Computed values

Task: estimate the r²SCAN+D4 result for tetragonal Cs2SrF4 (I4/mmm).
Answer: conventional cell volume 332.8 Å³ and number of atoms in the cell 14

Task: estimate the PET-OMat-S (machine-learned potential) result for trigonal BaCd2P2 (P-3m1).
Answer: conventional cell volume (Z = 1) 131.1 Å³ and volume per atom 26.23 Å³